First-principles data

Crystal  Space group  Theory  N(EF) [per eV per atom]
Ag3Zn3Ga2  C2/m  DFT-r2SCAN  0.21